Calculated properties

Compound & Symmetry & Theory & Result \\
\hline
rhombohedral Sc₄Ba₃O₉ & R-3, no. 148 & rigid-ion Morse (force field) & unit cell volume (hexagonal axes) 699.9 Å³; number of formula units Z 3 \\
monoclinic MoHfGe₄ & C2/m, no. 12 & r2SCAN+SOC & unit cell volume 196.7 Å³; number of formula units Z 2 \\
orthorhombic Al₅Ni₆Si & Cmmm, no. 65 & MACE-MPA-0 (machine-learned potential) & unit cell volume 283.7 Å³; number of atoms in the cell 24 \\
SrHfO3 & R-3 & DFT (r2SCAN) & unit cell volume (hexagonal axes) 443.7 Å³; number of atoms in the cell 30 \\
rhombohedral Ti₂GeO & R-3m, no. 166 & DFT-PBEsol & unit cell volume (hexagonal axes) 149.6 Å³; number of formula units Z 3 \\
rhombohedral Sc₂TeSe & R3m, no. 160 & DFT (r2SCAN) & unit cell volume (hexagonal axes, 12 atoms) 272.0 Å³; volume per atom 22.67 Å³ \\
rhombohedral lutetium oxide fluoride (LuOF) & R-3m, no. 166 & optB86b-vdW & unit cell volume (hexagonal axes) 250.0 Å³; number of formula units Z 6 \\
orthorhombic Hf₂SrBaO₆ & Imm2, no. 44 & DFT (r2SCAN) & unit cell volume 283.0 Å³; number of formula units Z 2; volume per atom 14.15 Å³ \\
hexagonal PbTh₂ & P6₃/mmc, no. 194 & DFT (r2SCAN) & unit cell volume 186.1 Å³; number of atoms in the cell 6 \\
tetragonal MnHg₇Rb₁₆F₃₂ & P4/mmm, no. 123 & r2SCAN0 & unit cell volume 1116 Å³; number of formula units Z 1 \\
hexagonal LaKO₂ & P6₃/mmc, no. 194 & DFT (r2SCAN) & unit cell volume (Z = 2) 149.1 Å³; volume per atom 18.64 Å³ \\
monoclinic Mn₅SbCo₂O₁₂ & C2/m, no. 12 & PBE+U & unit cell volume 417.6 Å³; number of atoms in the cell 40; volume per atom 10.44 Å³ \\
cubic PtZrBa₂O₆ & Fm-3m, no. 225 & rSCAN & unit cell volume (Z = 4) 553.0 Å³; volume per atom 13.82 Å³ \\
rhombohedral MgPbF₆ & R-3, no. 148 & DFT (r2SCAN) & unit cell volume (hexagonal axes, 24 atoms) 330.0 Å³ \\
cubic CuAuSi & F-43m, no. 216 & r2SCAN+D3(BJ) & unit cell volume 188.3 Å³; number of formula units Z 4 \\
tetragonal SrBaF₄ & P4/mmm, no. 123 & PBE+D3(BJ) & unit cell volume 111.7 Å³; number of atoms in the cell 6 \\
monoclinic Pt₃Li₄O₈ & C2/m, no. 12 & DFT (r2SCAN) & unit cell volume 308.4 Å³; number of atoms in the cell 30; volume per atom 10.28 Å³ \\
trigonal Ir₂Si₃ & P-3m1, no. 164 & DFT (r2SCAN) & unit cell volume 72.45 Å³; number of formula units Z 1 \\
tetragonal GaAuCl₄ & I-4, no. 82 & hybrid DFT (HSE06) & unit cell volume 368.9 Å³; number of formula units Z 2 \\
orthorhombic Al₂GaP₃ & Imm2, no. 44 & PET-OMAD-S+D3(BJ) (machine-learned potential) & unit cell volume 238.0 Å³; number of formula units Z 2; volume per atom 19.83 Å³ \\
Tl2PdCl3Br & Amm2 & DFT-PBEsol & unit cell volume 424.1 Å³; number of formula units Z 2; volume per atom 30.29 Å³ \\
tetragonal HfLaGe & P4/nmm, no. 129 & r2SCAN+SOC & unit cell volume 151.4 Å³; number of atoms in the cell 6; volume per atom 25.24 Å³ \\
ScSb3S6 & P21/m & r2SCAN+rVV10 & unit cell volume (20 atoms) 499.8 Å³; volume per atom 24.99 Å³ \\
Li2AgBi & Fm-3m & DFT (LDA) & unit cell volume (16 atoms) 274.8 Å³; volume per atom 17.17 Å³ \\
tetragonal AlPd₄Ca & I4/mmm, no. 139 & DFT (r2SCAN) & unit cell volume (24 atoms) 387.8 Å³ \\
monoclinic TaGd₂O₅ & P2₁/c, no. 14 & DFT (r2SCAN) & unit cell volume 400.3 Å³; number of formula units Z 4 \\
SnO & Cmce & rev-vdW-DF2 & unit cell volume 287.6 Å³; number of formula units Z 8; volume per atom 17.97 Å³ \\
B1 ytterbium(II) telluride & - & r2SCAN+rVV10 & unit cell volume (8 atoms) 241.4 Å³ \\
LaNi2In2 & C2/m & DFT-PBEsol & unit cell volume 199.4 Å³; number of formula units Z 2 \\
MgCu2-type Fe₂Zr & - & BLYP & unit cell volume (24 atoms) 359.8 Å³ \\
cubic AlIrZrMg & F-43m, no. 216 & DFT (LDA) & unit cell volume 256.3 Å³; number of atoms in the cell 16; volume per atom 16.02 Å³ \\
Ge16HF31 & P1 & r2SCAN+D4 & unit cell volume (48 atoms) 745.9 Å³ \\